## STeZn2 (space group P41212, no. 92)
r2SCAN+rVV10 results
volume of the conventional unit cell (16 atoms): 392.2 Å³

## SSeTe2Zn4 (space group C2/m, no. 12)
r²SCAN results
unit cell volume: 328.1 Å³
number of formula units Z: 2
volume per atom: 20.51 Å³